First-principles data

Formula; Space group; Case; Method; Remark; Result
monoclinic BNaO14S4; No. 14; -; DFT (r2SCAN); -; "energy above hull 0.0 meV/atom; cohesive energy 4.46 eV/atom; density 2.25 g/cm³"
triclinic Ca2HNaO9Si3; No. 2; Al replacing Si (AlSi), Wyckoff site 2i, x = 0.15, y = 0.55, z = 0.78; hybrid DFT (HSE06); further charges may be stable; "transition level above valence band (0/-1) 1.08 eV; transition level below conduction band (0/-1) 5.68 eV"
Cu2MoSe4; P-42m; Sm on Cu's site; r2SCAN+rVV10 with HSE06 band edges; further charges may be stable; "zero phonon line (electron capture at charge +2) 0.93 eV; relaxation energy (electron capture at charge +2) 0.22 eV; mean phonon energy (electron capture at charge +2) 13 meV; lower bound on the Huang Rhys factor (electron capture at charge +2) 16.5; classical barrier to nonradiative capture (electron capture at charge +2) 0.59 eV; emission peak if radiative (electron capture at charge +2) 0.71 eV"
tetragonal MoRh6Ti; No. 123; -; DFT (r2SCAN); -; "mean Bader basin volume (Ti) 8.9 Å³; mean Bader basin volume (Mo) 12.5 Å³; mean Bader basin volume (Rh) 15.1 Å³"